Ga3InO6 [Cm, no. 8] by hybrid DFT (HSE06) -> unit cell volume 228.4 Å³, number of formula units Z 2, volume per atom 11.42 Å³
Pb5SnS6 [C2/m] by DFT (r2SCAN) -> cell volume V (Z = 2) 632.1 Å³
Ca3Ag8PtV16O48 [P4] by r2SCANh -> conventional cell volume 1075 Å³, number of atoms in the cell 76
F7KMn2 [Cmce, no. 64] by r2SCAN+U -> conventional cell volume 499.6 Å³, number of formula units Z 4
B4CeRe5 [P2/m, no. 10] by DFT (r2SCAN) -> cell volume V (10 atoms) 128.6 Å³
NiCrTe4 [C2/m] by r2SCAN+rVV10 -> cell volume V 297.5 Å³, number of atoms in the cell 12
ZnSnP2 [P3m1] by r2SCAN+rVV10 -> cell volume V (Z = 1) 81.88 Å³
CmSbBr6 [C2, no. 5] by r2SCAN+rVV10 -> conventional cell volume (16 atoms) 558.2 Å³, volume per atom 34.89 Å³
CdMgZn [Imma, no. 74] by mBEEF -> volume of the unit cell (Z = 4) 229.3 Å³
BiEr2Te [R-3m, no. 166] by hybrid DFT (HSE06) -> volume of the unit cell (hexagonal axes) 355.0 Å³, number of formula units Z 3, volume per atom 29.58 Å³
carborundum (SiC) [P3m1, no. 156] by PET-OMat-S (machine-learned potential) -> unit cell volume (Z = 5) 104.9 Å³, volume per atom 10.49 Å³
rhombohedral Bi2Te3 [R-3m] by r2SCAN+U+rVV10 -> cell volume (hexagonal axes) 525.9 Å³, number of formula units Z 3, volume per atom 35.06 Å³
BaGe2YZn2 [P6_3/mmc, no. 194] by DFT (r2SCAN) -> unit cell volume (12 atoms) 283.4 Å³
Ba2ClCuO2 [R-3m, no. 166] by DFT-PBE -> unit cell volume (hexagonal axes) 459.7 Å³, number of atoms in the cell 18, volume per atom 25.54 Å³
Ni2Si2Ta [I4/mmm, no. 139] by TM -> cell volume 125.8 Å³, number of formula units Z 2
CsI2O3 [P-1, no. 2] by r2SCAN+rVV10 -> volume of the unit cell 312.2 Å³, number of formula units Z 2, volume per atom 26.02 Å³
L12 MnPd3 by DFT-PBE -> volume of the conventional unit cell 60.33 Å³, number of formula units Z 1
Ga2NP [P4/mmm, no. 123] by r2SCAN+rVV10 -> unit cell volume 52.87 Å³, number of atoms in the cell 4
silver vanadium trioxide (AgVO3) [Fd-3m, no. 227] by SevenNet-0+D3(BJ) (machine-learned potential) -> unit cell volume 982.2 Å³, number of atoms in the cell 80
Ga3BP4 [R3m] by MACE-MPA-0 (machine-learned potential) -> volume of the conventional unit cell (hexagonal axes, Z = 3) 443.5 Å³
Cu3S5SeZn3 [P1, no. 1] by DFT-PBEsol -> conventional cell volume (Z = 1) 222.1 Å³
Cd2O6SnZr [P4/mmm, no. 123] by MACE-MPA-0 (machine-learned potential) -> cell volume V (Z = 1) 137.4 Å³, volume per atom 13.74 Å³
AgMg2GaS4 [I-42m] by r2SCANh -> unit cell volume (16 atoms) 353.1 Å³
NiPtTa [C2/m, no. 12] by DFT (r2SCAN) -> volume of the conventional unit cell 354.2 Å³, number of formula units Z 8
Hf3NPt2Ti [Immm, no. 71] by DFT (r2SCAN) -> unit cell volume (Z = 2) 239.4 Å³
Sn2GeSi5 [Cmm2] by DFT-PBE -> volume of the conventional unit cell 391.1 Å³, number of atoms in the cell 16
CoNiCuIn [Pmmm] by optB86b-vdW -> unit cell volume 52.36 Å³, number of formula units Z 1
pyrite-type palladium diselenide by PET-OMAD-S (machine-learned potential) -> unit-cell volume (Z = 4) 232.7 Å³
Ru2IrCuAl2 [F222] by SCAN+rVV10 -> cell volume V 332.1 Å³, number of formula units Z 4, volume per atom 13.84 Å³
Cu2Ge2Zn [P-3m1, no. 164] by DFT (r2SCAN) -> cell volume V 1337 Å³, number of atoms in the cell 80, volume per atom 16.71 Å³
As2O6Sr [P-31m, no. 162] by DFT (r2SCAN) -> unit cell volume (Z = 1) 112.2 Å³
IrSiY [Pnma, no. 62] by DFT (LDA) -> cell volume (12 atoms) 205.8 Å³